DFT results

crystal	symmetry	theory	avg. 1NN shell distance (Te site) [Å]
Sc2Ge2Te7	C2/m	r²SCAN	2.628